According to PET-OMAD-S (machine-learned potential), YPt2Cu (I4/mmm) has a volume of the conventional unit cell of 132.0 Å³ and a number of atoms in the cell of 8.

At the DFT-PBEsol level, NbVCo2 (P4/mmm) shows a volume of the conventional unit cell of 50.19 Å³ and a number of atoms in the cell of 4.

At the DFT-r2SCAN level, TbZnSn (P63/mmc) shows a volume of the conventional unit cell of 277.3 Å³, a number of atoms in the cell of 12 and a volume per atom of 23.11 Å³.

At the MACE-MPA-0+D3(BJ) (machine-learned potential) level, LiH3NBr (P21) shows a volume of the conventional unit cell (Z = 2) of 156.5 Å³.

According to DFT-r2SCAN, Mo4GeC2As (P-6m2) has a volume of the conventional unit cell of 106.8 Å³ and a number of atoms in the cell of 8.

At the PET-OMat-S (machine-learned potential) level, AuAl (P-6m2) shows a volume of the conventional unit cell of 38.09 Å³ and a number of formula units Z of 1.

According to r2SCAN+rVV10, lithium zirconium nitride (Li2ZrN2) (P-3m1) has a volume of the conventional unit cell (5 atoms) of 50.20 Å³.

At the DFT-PBEsol level, simple cubic arsenic shows a volume of the conventional unit cell (1 atom) of 19.50 Å³.